DFT results

Within r2SCAN+rVV10, SrF2 (111) on top of AlF3 (01-12) is found to have a work of separation W_sep of 1.01 J m⁻², a minimum interfacial distance of 1.77 angstrom and an interfacial dipole of -2.72 eV. Within r2SCAN+rVV10, LaPd3 (100) on top of CaSe (100) (remark: this method failed a lab check: work of separation) is found to have a work of separation W_sep of 1.40 J m⁻². Pt2B (10-10) on top of Au (100), lattice match 4 was studied in r2SCAN+rVV10, where its work of separation W_sep equals 2.73 J m⁻², its minimum interfacial distance equals 2.27 angstrom and its contact potential difference Φ(Pt2B) − Φ(Au) equals 0.295 eV. Within r2SCAN+rVV10, Sb2Te3 (0001) on top of WSe2 (0001) is found to have a work of separation W_sep of 0.270 J m⁻², a minimum interfacial distance of 3.60 angstrom and an interfacial dipole of 0.0104 eV. MoC (10-10) on top of ZnGa2O4 (110) was studied in r2SCAN+rVV10 (remark: this method failed a lab check: work of separation), where its work of separation W_sep equals 1.41 J m⁻². Ti (0001) on top of BaZnO2 (0001) was studied in r2SCAN+rVV10 (remark: this method failed a lab check: work of separation), where its work of separation W_sep equals 3.69 J m⁻². TiN (100) on top of ZnSe2 (100) was studied in r2SCAN+rVV10 (remark: this method failed a lab check: work of separation), where its work of separation W_sep equals 0.995 J m⁻². Pd (111) on top of BaAl2O4 (0001) was studied in r2SCAN+rVV10 (remark: this method failed a lab check: work of separation), where its work of separation W_sep equals 1.39 J m⁻². Within r2SCAN+rVV10, ThTe (111) on top of InSe (0001) (P-6m2) (remark: this method failed a lab check: work of separation) is found to have a work of separation W_sep of 2.25 J m⁻². Within r2SCAN+rVV10, Pnma LaGaO3(001) on P-4m2 Si3Ge(112) [diamond structure (110)] is found to have a work of separation W_sep of 1.91 J m⁻², a minimum interfacial distance of 1.75 angstrom and an interfacial dipole of -2.15 eV. BP (111)B on top of ZnO (0001)A was studied in r2SCAN+rVV10, where its work of separation W_sep equals 3.73 J m⁻², its minimum interfacial distance equals 1.48 angstrom and its interfacial dipole equals 1.94 eV. Within r2SCAN+rVV10, Li2Se (111) on top of Bi2Te2Se (0001) is found to have a work of separation W_sep of 0.28 J m⁻², a minimum interfacial distance of 2.91 angstrom and an interfacial dipole of -0.11 eV.